First-principles data

[GGA-PBEsol] cubic Bi3CdN (Pm-3m): density ρ = 10.47 g/cm³, ⟨dNN⟩ = 2.667 Å, a-axis length = 4.925 Å, average Bi-site bond length (2 nearest neighbors) = 2.463 Å